With hybrid DFT (HSE06), we obtain for a defect pair of C replacing O and interstitial H ($\mathrm{C_{O}}$–$\mathrm{H_{i}}$) in monoclinic hafnium oxide [P2$_1$/c] (remark: C_O–H_i(+5) may not be converged) a metastable transition level above valence band (+6/+5) of 0.54 eV, a metastable transition level below conduction band (+6/+5) of 5.15 eV, a metastable transition level above valence band (+5/+4) of 2.60 eV and a metastable transition level below conduction band (+5/+4) of 3.09 eV.